{"formula": "SrBa2TeO6", "sg": "C2/m, no. 12", "xc": "r²SCAN", "vibrational free energy (50 K) [meV/atom]": 55, "vibrational free energy (100 K) [meV/atom]": 51, "vibrational free energy (200 K) [meV/atom]": 37, "vibrational free energy (298 K) [meV/atom]": 14, "vibrational free energy (600 K) [meV/atom]": -94, "vibrational free energy (1000 K) [meV/atom]": -293}
{"formula": "Pt3Cr2", "sg": "I4/mmm, no. 139", "xc": "r2SCAN+SOC", "density of states within about 0.2 eV of the Fermi level [states/eV per atom]": 1.000, "largest spin moment on one atom [μB]": 2.687, "largest orbital moment on one atom, in size [μB]": 0.058}